{"formula": "Ca2Ta2O7", "sg": "C2/m", "case": "Ca vacancy", "xc": "r²SCAN with HSE06 band edges", "zero phonon line (electron capture at charge -1) [eV]": 4.28, "relaxation energy (electron capture at charge -1) [eV]": 1.51, "mean phonon energy (electron capture at charge -1) [meV]": 60, "lower bound on the Huang Rhys factor (electron capture at charge -1)": 25.1, "classical barrier to nonradiative capture (electron capture at charge -1) [eV]": 1.27, "emission peak if radiative (electron capture at charge -1) [eV]": 2.77}
{"formula": "GeS2", "sg": "I-42d", "case": "interstitial Ge", "xc": "r²SCAN with HSE06 band edges", "zero phonon line (hole capture at charge -2) [eV]": 2.57, "relaxation energy (hole capture at charge -2) [eV]": 0.55, "mean phonon energy (hole capture at charge -2) [meV]": 23, "lower bound on the Huang Rhys factor (hole capture at charge -2)": 24.3, "classical barrier to nonradiative capture (hole capture at charge -2) [eV]": 1.84, "emission peak if radiative (hole capture at charge -2) [eV]": 2.01}
{"formula": "Y3GaS6", "sg": "Cmc21", "case": "Zr on Y's site, site 4a at 0 0.1 0", "xc": "r²SCAN with HSE06 band edges", "zero phonon line (hole capture at charge 0) [eV]": 2.44, "relaxation energy (hole capture at charge 0) [eV]": 0.29, "mean phonon energy (hole capture at charge 0) [meV]": 35, "lower bound on the Huang Rhys factor (hole capture at charge 0)": 8.3, "classical barrier to nonradiative capture (hole capture at charge 0) [eV]": 3.99, "emission peak if radiative (hole capture at charge 0) [eV]": 2.15}
{"formula": "CuPt-type In0.5Ga0.5P", "case": "P on the In site", "xc": "r²SCAN with HSE06 band edges", "remark": "further charges may be stable", "zero phonon line (electron capture at charge +2) [eV]": 0.87, "relaxation energy (electron capture at charge +2) [eV]": 0.57, "mean phonon energy (electron capture at charge +2) [meV]": 25, "lower bound on the Huang Rhys factor (electron capture at charge +2)": 23.2, "classical barrier to nonradiative capture (electron capture at charge +2) [eV]": 0.04}
{"formula": "BaPdTeO6", "sg": "P312, no. 149", "case": "Pd vacancy defect", "xc": "r²SCAN with HSE06 band edges", "remark": "further charges may be stable", "zero phonon line (hole capture at charge -1) [eV]": 1.93, "relaxation energy (hole capture at charge -1) [eV]": 1.09, "emission peak if radiative (hole capture at charge -1) [eV]": 0.84, "emission width at 300 K (hole capture at charge -1) [eV]": 0.58}
{"formula": "orthorhombic BiSbSe3", "sg": "Pnma, no. 62", "case": "Te-for-Sb substitution", "xc": "r²SCAN+rVV10 with HSE06 band edges", "zero phonon line (hole capture at charge -1) [eV]": 0.97, "relaxation energy (hole capture at charge -1) [eV]": 0.31, "mean phonon energy (hole capture at charge -1) [meV]": 11, "lower bound on the Huang Rhys factor (hole capture at charge -1)": 29.2, "classical barrier to nonradiative capture (hole capture at charge -1) [eV]": 0.35, "emission peak if radiative (hole capture at charge -1) [eV]": 0.66}
{"formula": "ZnPtF6", "sg": "R-3, no. 148", "case": "Li-for-Zn substitution", "xc": "r²SCAN with HSE06 band edges", "remark": "further charges may be stable", "zero phonon line (electron capture at charge 0) [eV]": 2.88, "relaxation energy (electron capture at charge 0) [eV]": 0.84, "mean phonon energy (electron capture at charge 0) [meV]": 65, "lower bound on the Huang Rhys factor (electron capture at charge 0)": 12.9, "classical barrier to nonradiative capture (electron capture at charge 0) [eV]": 1.24, "emission peak if radiative (electron capture at charge 0) [eV]": 2.04}
{"formula": "Y3Ga5O12", "sg": "Ia-3d, no. 230", "case": "Y on the Ga site, at (0, 0, 0), Wyckoff 16a", "xc": "r²SCAN with HSE06 band edges", "zero phonon line (electron capture at charge +1) [eV]": 4.55, "relaxation energy (electron capture at charge +1) [eV]": 1.28, "mean phonon energy (electron capture at charge +1) [meV]": 54, "lower bound on the Huang Rhys factor (electron capture at charge +1)": 23.5, "classical barrier to nonradiative capture (electron capture at charge +1) [eV]": 2.09, "emission peak if radiative (electron capture at charge +1) [eV]": 3.27}
{"formula": "scheelite-type KTcO4", "sg": "I41/a, no. 88", "case": "N-for-O substitution", "xc": "r²SCAN with HSE06 band edges", "zero phonon line (electron capture at charge 0) [eV]": 1.37, "relaxation energy (electron capture at charge 0) [eV]": 0.69, "mean phonon energy (electron capture at charge 0) [meV]": 77, "lower bound on the Huang Rhys factor (electron capture at charge 0)": 9.0, "emission peak if radiative (electron capture at charge 0) [eV]": 0.68}
{"formula": "Sr3As4", "sg": "Fdd2, no. 43", "case": "Te-for-As substitution, Wyck. 16b, frac. coords. 0.09 0.33 0.48", "xc": "r²SCAN+rVV10 with HSE06 band edges", "zero phonon line (electron capture at charge +1) [eV]": 0.61, "relaxation energy (electron capture at charge +1) [eV]": 0.34, "mean phonon energy (electron capture at charge +1) [meV]": 16, "lower bound on the Huang Rhys factor (electron capture at charge +1)": 20.8, "classical barrier to nonradiative capture (electron capture at charge +1) [eV]": 0.06}
{"formula": "NaCaSiO3(OH)", "sg": "P21, no. 4", "case": "N-for-O substitution, at (0.29, 0.69, 0.29), Wyckoff 2a", "xc": "r²SCAN with HSE06 band edges", "zero phonon line (electron capture at charge 0) [eV]": 3.98, "relaxation energy (electron capture at charge 0) [eV]": 1.57, "mean phonon energy (electron capture at charge 0) [meV]": 103, "lower bound on the Huang Rhys factor (electron capture at charge 0)": 15.3, "classical barrier to nonradiative capture (electron capture at charge 0) [eV]": 0.92, "emission peak if radiative (electron capture at charge 0) [eV]": 2.41}
{"formula": "zircon-type LuVO4", "case": "Mo-for-vanadium substitution", "xc": "r²SCAN with HSE06 band edges", "remark": "further charges may be stable", "zero phonon line (hole capture at charge 0) [eV]": 3.63, "relaxation energy (hole capture at charge 0) [eV]": 1.04, "mean phonon energy (hole capture at charge 0) [meV]": 77, "lower bound on the Huang Rhys factor (hole capture at charge 0)": 13.5, "classical barrier to nonradiative capture (hole capture at charge 0) [eV]": 1.63, "emission peak if radiative (hole capture at charge 0) [eV]": 2.60}